Computed values

Calculations on Ba2PdO3 (Immm) with r2SCAN yield a volume of the unit cell (Z = 2) of 210.2 Å³.

With optB86b-vdW, we obtain for Nb3Se2 (I4/mmm, #139) a unit cell volume (Z = 2) of 194.7 Å³ and a volume per atom of 19.47 Å³.